Simulation summary

crystal  space group  functional  result
FeIn2TeSe3  P1  r2SCAN+rVV10  mean phonon frequency ⟨ω⟩ for Fe atoms 167 cm^-1; mean phonon frequency ⟨ω⟩ for In atoms 120 cm^-1; mean phonon frequency ⟨ω⟩ for Te atoms 107 cm^-1; mean phonon frequency ⟨ω⟩ for Se atoms 140 cm^-1
Ba2HfSnO6  Fm-3m  r2SCAN  mean phonon frequency ⟨ω⟩ for Ba atoms 107 cm^-1; mean phonon frequency ⟨ω⟩ for Hf atoms 168 cm^-1; mean phonon frequency ⟨ω⟩ for Sn atoms 223 cm^-1; mean phonon frequency ⟨ω⟩ for O atoms 388 cm^-1
NaZn(CO3)(OH)  Pc  r2SCAN  mean phonon frequency ⟨ω⟩ for Na atoms 168 cm^-1; mean phonon frequency ⟨ω⟩ for Zn atoms 181 cm^-1; mean phonon frequency ⟨ω⟩ for H atoms 1689 cm^-1; mean phonon frequency ⟨ω⟩ for C atoms 1003 cm^-1; mean phonon frequency ⟨ω⟩ for O atoms 489 cm^-1
Ca(PF6)F  P-1  r2SCAN  mean phonon frequency ⟨ω⟩ for Ca atoms 205 cm^-1; mean phonon frequency ⟨ω⟩ for P atoms 627 cm^-1; mean phonon frequency ⟨ω⟩ for F atoms 377 cm^-1
Sr3Ir4Sn4  I-43m  r2SCAN  mean phonon frequency ⟨ω⟩ for Sr atoms 102 cm^-1; mean phonon frequency ⟨ω⟩ for Ir atoms 118 cm^-1; mean phonon frequency ⟨ω⟩ for Sn atoms 141 cm^-1
Y3BiO7  Cmcm  r2SCAN  mean phonon frequency ⟨ω⟩ for Y atoms 174 cm^-1; mean phonon frequency ⟨ω⟩ for Bi atoms 169 cm^-1; mean phonon frequency ⟨ω⟩ for O atoms 400 cm^-1
Sc2Se2S  C2/m  r2SCAN  mean phonon frequency ⟨ω⟩ for Sc atoms 201 cm^-1; mean phonon frequency ⟨ω⟩ for Se atoms 144 cm^-1; mean phonon frequency ⟨ω⟩ for S atoms 237 cm^-1
ordered Cr3Ga0.5Al0.5  Pm-3  r2SCAN  mean phonon frequency ⟨ω⟩ for Cr atoms 188 cm^-1; mean phonon frequency ⟨ω⟩ for Ga atoms 171 cm^-1; mean phonon frequency ⟨ω⟩ for Al atoms 295 cm^-1